Calculated properties

compound & space group & functional & color coordinate L* & a* coordinate in CIELAB color space & color parameter b* & colour coordinate C* (CIELAB) \\
\hline
IrPt5 & Cmmm & DFT-r2SCAN & 90 & -1 & 3 & 3 \\
C15 LaRh2 & Fd-3m & DFT-r2SCAN & 81 & 5 & 6 & 8 \\
YAu5 & F-43m & DFT-r2SCAN & 80 & -2 & -3 & 4 \\
Y2SnN & R-3m & DFT-r2SCAN & 77 & 1 & -1 & 1 \\
LaYCoCu & Amm2 & DFT-r2SCAN & 79 & 0.00 & 5 & 5 \\
CaNi2Al4 & Pnma & DFT-r2SCAN & 76 & 9 & 4 & 9 \\
Mn2TaSi & Fm-3m & DFT-r2SCAN & 78 & 0.00 & -3 & 3 \\
BaAu & Pnma & DFT-r2SCAN & 73 & -1 & 25 & 25 \\
Pd14AgSb & P4/mmm & DFT-r2SCAN & 85 & 0.00 & 4 & 4 \\
Ti2VCu & P4/mmm & DFT-r2SCAN & 76 & -2 & 5 & 5 \\
YMg2Bi2 & P-3m1 & r²SCAN+rVV10 & 69 & 1 & 1 & 1 \\
Ga6Al7 & C2/m & DFT-r2SCAN & 96 & 0.00 & 0.00 & 0.00 \\
ScMgZr2 & P4mm & DFT-r2SCAN & 81 & 2 & 5 & 5 \\
Ca2La2Ru & P4/mmm & DFT-r2SCAN & 81 & -2 & 10 & 10 \\
Hf2Ni3Ag & P4mm & DFT-r2SCAN & 71 & 1 & -6 & 6 \\
Y3GaC3 & Pmma & DFT-r2SCAN & 69 & 1 & -3 & 3 \\
TaNb5 & Cmmm & DFT-r2SCAN & 77 & 2 & -4 & 4 \\
EuPtGe3 & I4mm & DFT-r2SCAN & 77 & 3 & 1 & 3 \\
VRu2Zn & Cmcm & DFT-r2SCAN & 85 & 0.00 & -1 & 1 \\
Ca2LaZn2Ge2 & R-3m & r²SCAN+rVV10 & 74 & 1 & 5 & 5 \\
Hf4VIr3 & I4/mmm & DFT-r2SCAN & 78 & -1 & 0.00 & 1 \\
Pt3Ga2 & P63/mmc & DFT-r2SCAN & 78 & 0.00 & -2 & 3 \\
Sr2Au6ZnAl & C2/m & DFT-r2SCAN & 83 & 1 & 1 & 2 \\
Zr2TiAgO & P4/mmm & DFT-r2SCAN & 78 & 3 & 1 & 3 \\
CaMg4In2 & P42/mnm & DFT-r2SCAN & 87 & -2 & 0.00 & 2 \\
La2BeSiN & P21/m & DFT-r2SCAN & 68 & 0.00 & 8 & 8 \\
ScPd4Ga3 & R-3m & DFT-r2SCAN & 75 & -1 & 4 & 4 \\
RhPd2Zn3Ga3 & P-62m & DFT-r2SCAN & 81 & -2 & 9 & 9 \\
Y6Ge2PSe3 & C2/m & DFT-r2SCAN & 64 & 2 & 3 & 3 \\
SrNiZn11 & C2/m & DFT-r2SCAN & 86 & -1 & -1 & 2 \\
W2MoB & Cmcm & DFT-r2SCAN & 80 & 0.00 & 3 & 3 \\
Ti5Zn2Sn & I4/mmm & DFT-r2SCAN & 77 & -1 & 3 & 3 \\